First-principles data

formula & space group & theory & result \\
\hline
ordered Mg0.8Cd0.2S & I-4m2 & HSE & conventional cell volume (20 atoms) 464.4 Å³; volume per atom 23.22 Å³ \\
Al1 As1 In2 P2 & Cm & GGA-PBEsol & conventional cell volume (Z = 2) 292.8 Å³ \\
zircon-type BTaO4 & - & SevenNet-0 (machine-learned potential) & conventional cell volume (24 atoms) 218.0 Å³; volume per atom 9.083 Å³ \\
Cu1 Sb1 Si1 Te4 & I-4 & r²SCAN & conventional cell volume (14 atoms) 469.2 Å³; volume per atom 33.52 Å³ \\
ordered Sn0.5Ge0.5 & P6_3/mmc & PW91 & conventional cell volume 100.1 Å³; number of atoms in the cell 4; volume per atom 25.04 Å³ \\
Bi2 Hf1 & P4/nmm & r²SCAN & conventional cell volume 162.3 Å³; number of atoms in the cell 6; volume per atom 27.05 Å³ \\
As2 K2 Si1 & Ibam & r²SCAN & conventional cell volume (Z = 4) 592.2 Å³; volume per atom 29.61 Å³ \\
Ca1 O2 & Fm-3m & DFT-LDA & conventional cell volume 156.8 Å³; number of atoms in the cell 12 \\
Cu1 K1 Pt1 & Cmcm & r²SCAN & conventional cell volume (12 atoms) 294.2 Å³ \\
Sb1 Y2 Zn1 & Amm2 & r²SCAN & conventional cell volume 203.2 Å³; number of formula units Z 2 \\
C1 Ge2 Sn1 & P3m1 & r2SCAN+rVV10 & conventional cell volume (Z = 1) 73.23 Å³ \\
GaBNSb & P-6m2 & DFT-LDA & conventional cell volume (4 atoms) 70.57 Å³ \\
CaGeO3 perovskite & Pnma & GGA-PBEsol & conventional cell volume (Z = 4) 208.0 Å³ \\
α-GeSe & Pnma & rev-vdW-DF2 & conventional cell volume 187.6 Å³; number of formula units Z 4; volume per atom 23.45 Å³ \\
ordered Mg0.75Hg0.25O & P4/nmm & SevenNet-0 (machine-learned potential) & conventional cell volume 181.9 Å³; number of atoms in the cell 16 \\
1T-SnSe2 & P-3m1 & GGA-PBEsol & conventional cell volume (Z = 1) 77.73 Å³; volume per atom 25.91 Å³ \\